{"compound": "BaAl2Te4", "space_group": "P4/nbm", "method": "G0W0@r2SCAN (with r2SCAN's spin-orbit coupling added)", "computed smallest direct gap from G0W0 with spin-orbit coupling [eV]": 2.63, "computed difference between the direct and fundamental band gaps (G0W0+SOC) [eV]": 0.00}
{"compound": "AlBaHfLaO6", "space_group": "F-43m", "method": "G0W0@r2SCAN (with r2SCAN's spin-orbit coupling added)", "computed smallest direct gap from G0W0 with spin-orbit coupling [eV]": 5.46, "computed difference between the direct and fundamental band gaps (G0W0+SOC) [eV]": 0.00}
{"compound": "STe2Zn3", "space_group": "Cc", "method": "G0W0@r2SCAN (with r2SCAN's spin-orbit coupling added)", "computed smallest direct gap from G0W0 with spin-orbit coupling [eV]": 2.43, "computed difference between the direct and fundamental band gaps (G0W0+SOC) [eV]": 0.00}